First-principles data

Within r²SCAN, Cr5HfP3 (space group P21/m, monoclinic) is found to have a largest local spin moment inside an integration sphere of 2.82 μB.